DFT-PBEsol predicts that monoclinic BiFeSc4 [C2/c, No. 15] has a conventional cell volume of 527.4 Å³, a number of formula units Z of 4 and a volume per atom of 21.97 Å³. PET-OMat-S (machine-learned potential) predicts that hexagonal InP (indium(III) phosphide) [P63/mmc, No. 194] has a conventional cell volume of 86.58 Å³ and a number of atoms in the cell of 4. DFT-r2SCAN predicts that monoclinic MoPaNa2O6 [C2/m, No. 12] has a conventional cell volume of 261.2 Å³ and a number of atoms in the cell of 20. DFT-r2SCAN gives hexagonal NiSrSe3 [P63mc, No. 186] a conventional cell volume (Z = 2) of 232.3 Å³ and a volume per atom of 23.23 Å³. DFT-r2SCAN predicts that monoclinic NbTa3Cu4O12 [C2, No. 5] has a conventional cell volume of 550.5 Å³, a number of formula units Z of 2 and a volume per atom of 13.76 Å³. PET-OMAD-S (machine-learned potential) predicts that hexagonal PtCuTi [P63/mmc, No. 194] has a conventional cell volume (6 atoms) of 86.37 Å³. PET-OMat-S (machine-learned potential) gives wurtzite aluminum arsenide [P63mc, No. 186] a conventional cell volume (Z = 2) of 94.23 Å³. DFT-r2SCAN gives monoclinic ZnMg3Se4 [Cm, No. 8] a conventional cell volume of 405.2 Å³ and a number of formula units Z of 2. r2SCAN+rVV10 gives tetragonal Pd15ReLa16Sb32 [I-42m, No. 121] a conventional cell volume (Z = 2) of 3274 Å³. DFT-PBE predicts that hexagonal HfN (hafnium mononitride) [P63/mmc, No. 194] has a conventional cell volume (4 atoms) of 46.73 Å³. r2SCAN+rVV10 predicts that HgNb2Te4 [P3m1] has a conventional cell volume of 204.1 Å³, a number of atoms in the cell of 7 and a volume per atom of 29.16 Å³. PET-MAD-S 1.6+D3(BJ) (machine-learned potential) gives SrY2O4 [Fd-3m] a conventional cell volume of 931.1 Å³ and a number of formula units Z of 8. DFT-r2SCAN predicts that triclinic V12O29 [P1, No. 1] has a conventional cell volume (Z = 2) of 958.6 Å³ and a volume per atom of 11.69 Å³. DFT-PBEsol gives rhombohedral GaRh2Ba2 [R-3m, No. 166] a conventional cell volume (hexagonal axes) of 475.4 Å³, a number of atoms in the cell of 15 and a volume per atom of 31.69 Å³. SevenNet-0 (machine-learned potential) predicts that tetragonal Cd2SeTe [P-4m2, No. 115] has a conventional cell volume of 132.3 Å³ and a number of formula units Z of 1. r2SCAN+rVV10 gives 1T-HfSe2 [P-3m1] a conventional cell volume of 75.57 Å³ and a number of formula units Z of 1.